Calculated properties

Cs3Mo2Cl9 (cesium molybdenum chloride) in P63/mmc / r2SCAN+U+rVV10 / theoretical density 3.70 g/cm^3 / ΔE vs. competing phases -88 meV/atom